DFT results

| crystal | symmetry | functional | remark | result |
|---|---|---|---|---|
| La2MnVO6 | Fm-3m | PET-OMat-S (machine-learned potential) | not the ground state | unit cell volume (40 atoms) 500.4 Å³ |
| Ta3Ni2 | I4/mmm, no. 139 | BEEF-vdW | - | unit cell volume 154.5 Å³; number of atoms in the cell 10 |
| Sc6As4SeS | C2 | PET-MAD-S 1.6 (machine-learned potential) | - | unit cell volume 481.1 Å³; number of formula units Z 2; volume per atom 20.05 Å³ |
| Al2NP | R-3m | GGA-PBEsol | - | unit cell volume (hexagonal axes, Z = 3) 141.9 Å³ |